## SrBiO5N (Cm, No. 8)
r2SCAN meta-GGA results
switching barrier upper bound: 639 meV/atom
ideal switching field upper bound: 267 MV/cm
non-polar reference's energy above the crystal: 639 meV/atom

## BaAl4O7 (Pmn21)
r2SCAN meta-GGA results
switching barrier upper bound: 73.7 meV/atom
polar well depth upper bound: 34.7 meV/atom
ideal switching field upper bound: 36.2 MV/cm
non-polar reference's energy above the crystal: 34.7 meV/atom